Computed values

When Cr$_{4}$HfSc (space group F222, no. 22) is calculated with r²SCAN, the D$_{calc}$ is 6.96 g/cm³. When a F-for-S substitution in ordered Sb$_{2}$Se$_{0.75}$S$_{2.25}$ (space group P-1, no. 2) (crystallographic site 2i, (x, y, z) = (0.06, 0.06, 0.38)) is calculated with r²SCAN+rVV10 with HSE06 band edges (remark: further charges may be stable), the transition level ε(+/−) measured from the VBM is 1.21 eV and the transition level ε(+/−) measured down from the CBM is 0.47 eV. When Cl$_{3}$In (space group C2/m, no. 12) is calculated with r²SCAN, the D$_{calc}$ is 3.27 g/cm³ and the E$_{coh}$ is 2.97 eV/atom. Measurements on it find a density of 3.46 g/cm³ (298 K) and a cohesive energy of 2.92 eV per atom (heats of formation). When the (110) surface of Gd3NbO7 (space group Cmcm) (ending in half a plane of O over 2 O and Gd, from the bulk band edges) is calculated with r²SCAN, the CBM depth below vacuum is 2.88 eV.